- MgMn3N in Pm-3m: r2SCAN (remark: the magnetic order is undecided) net moment 0.0 μB per atom
- MgHfNb2N4 in P-3m1: r2SCAN net moment 0.0 μB per atom
- Hf(SeO3)2 in P21/c: PBE net moment 0.0 μB per atom
- NiMnO2 in Fd-3m: r2SCAN net moment 0.0 μB per atom
- Ag5Au3Hg4P8 in Pmm2: r²SCAN+rVV10 net moment 0.0 μB per atom
- Sr2ZnSi3 in Imm2: r2SCAN net moment 0.0 μB per atom
- Tl3Ag2Te6 in I4/mmm: r²SCAN+rVV10 net moment 0.0 μB per atom
- rock-salt RbBr in Fm-3m: r²SCAN+rVV10 net moment 0.0 μB per atom
- CsKAu2Cl6 in I-4m2: HSEsol net moment 0.0 μB per atom
- Er2AlGe2 in P4/mbm: r2SCAN (remark: 4f moments left out) net moment 0.0 μB per atom
- CsAgO in I4/mmm: r²SCAN+rVV10 net moment 0.0 μB per atom
- LiInMo3O8 in P3m1: r²SCAN+U net moment 0.0 μB per atom
- LaZnSbO in P4/nmm: r²SCAN+rVV10 net moment 0.0 μB per atom
- H4POCl in P1: r²SCAN+D4 net moment 0.0 μB per atom
- Mg2Sn2SbP3 in C2: r²SCANh net moment 0.0 μB per atom
- LaPtAl in P2_1/c: r2SCAN net moment 0.0 μB per atom
- Rb2GeTe2Se in C2/m: r²SCAN+rVV10 net moment 0.0 μB per atom
- Pd2TlIn in Fm-3m: r2SCAN net moment 0.0 μB per atom
- As4OS4 in C2/c: r²SCAN+rVV10 net moment 0.0 μB per atom
- Hg2O in P-1: rev-vdW-DF2 net moment 0.0 μB per atom
- FeIn2O4 in I4_1/amd: r²SCAN+U net moment 0.0 μB per atom
- Sc2Rh5GaB2 in P4/mbm: PBE net moment 0.0 μB per atom
- BaMn2P2 in I4/mmm: r2SCAN net moment 0.0 μB per atom
- ThMgCd2 in Fm-3m: r2SCAN net moment 0.0 μB per atom